| crystal | symmetry | theory | result |
|---|---|---|---|
| beta-RuP₄ | - | PET-MAD-S 1.6 (machine-learned potential) | volume of the unit cell (15 atoms) 236.5 Å³ |
| BeAlAsTe | P3m1 | r2SCAN+rVV10 | volume of the unit cell 90.72 Å³; number of formula units Z 1; volume per atom 22.68 Å³ |
| Cd₃HgZn₂Te₅Se | Cm | HSE06 | unit cell volume (Z = 2) 769.2 Å³ |
| MgRuGa | Pmmm | LAK | unit cell volume (3 atoms) 56.12 Å³; volume per atom 18.71 Å³ |
| Ni4Mn3Al | Im-3m | MACE-MPA-0 (machine-learned potential) | volume of the conventional unit cell 200.4 Å³; number of atoms in the cell 16 |
| Pd₆Se | R3̄m | GFN1-xTB (tight binding) | cell volume (hexagonal axes, 21 atoms) 329.1 Å³ |
| ordered Ba₀.₇₅Sr₀.₂₅O | Pm3̄m | SevenNet-l3i5 (machine-learned potential) | unit cell volume (8 atoms) 168.8 Å³ |
| NaHf₂Cl₆ | P3̄1m | HSE06 | unit cell volume (9 atoms) 222.2 Å³ |